According to PET-OMat-S (machine-learned potential), intermetallic Co8NiIr (P3m1, trigonal) has a unit cell volume of 113.8 Å³ and a number of formula units Z of 1.

At the GGA-PBE level, FePt (Pm-3m) (remark: not the ground state) shows a unit cell volume of 28.56 Å³ and a number of atoms in the cell of 2.